Calculated properties

| compound | space group | functional | largest effective transverse piezoelectric coefficient of a clamped film [C m⁻²] | max. energy harvesting FoM [GPa] |
|---|---|---|---|---|
| B2BaFe2O7 | R32, No. 155 | r2SCAN+U and HSE06 | 0.46 | 3.5 |